{"formula": "Ac2KO6Ta", "sg": "C2/m, no. 12", "xc": "r²SCAN", "E_f [eV per atom]": -3.3}
{"formula": "LiRbS3Zr", "sg": "P21/m, no. 11", "xc": "r²SCAN", "zz component of the Rb electric-field-gradient tensor in its principal axis system [×10²¹ V/m²]": -3.70, "electric field gradient asymmetry η at the rubidium nucleus": 0.83, "magnitude of the Rb quadrupole coupling constant [MHz]": 11.9, "highest pure quadrupole resonance frequency of rubidium [MHz]": 6.62, "zz component of the Li electric-field-gradient tensor in its principal axis system [×10²¹ V/m²]": 0.022, "electric field gradient asymmetry η at the lithium nucleus": 0.74}